GGA-PBEsol gives Ba6ZrSe8 [Fm-3m] an ε(0) of 14. r2SCAN+U and HSE06 predicts that Mg14MnFeO16 [Pmmm] has an ε(0) of 11. r²SCAN gives orthorhombic AgCNS [Pnnm] (-3% biaxial strain in the (001) plane) an ε(0) of 8. r2SCAN+D3(BJ) gives GaAlP2 [C2/m] (pressure: 2 GPa) (remark: doubtful) an ε(0) of 11.